First-principles data

r2SCAN meta-GGA gives Pt5Ga3 (space group Pbam) a plasma energy of 3.86 eV, a v_F,rms of 5.43 ×10⁵ m/s, a ρ_0 × λ of 19.5 ×10⁻¹⁶ Ω m², a lowest free-carrier plasma energy of 3.26 eV, a largest principal value of ω_p of 4.50 eV and a best-axis ρλ of 15.6 ×10⁻¹⁶ Ω m². r2SCAN meta-GGA gives BaFe2GeN2 (space group P21/m) a 4p orbital population per Ge atom (occupied states) of 3.0, a germanium 4p band centre (filled states only, Fermi level at zero) of -2.37 eV, a 2p orbital population per N atom (occupied states) of 4.1 and a nitrogen 2p band centre (filled states only, Fermi level at zero) of -4.00 eV. MACE-MPA-0 (machine-learned potential) predicts that Al₁₀Co₃NiTi₂ (space group Amm2) (-1.6% strain applied along the [010] axis) has a V/N of 13.7 Å3/atom. PBEsol+U predicts that F₅GaNi (space group Immm) has a m_e* of 1.21 m_e.